DFT-r2SCAN predicts that LaMg₃Ni (space group P2₁/m) has an EFG tensor eigenvalue V_zz for La of 4.26 ×10²¹ V/m², a η_Q(La) of 0.64, a La quadrupolar coupling constant C_Q (absolute value) of 21.2 MHz, a highest La NQR frequency of 4.35 MHz, an EFG tensor eigenvalue V_zz for Ni of 6.74 ×10²¹ V/m² and a η_Q(Ni) of 0.37.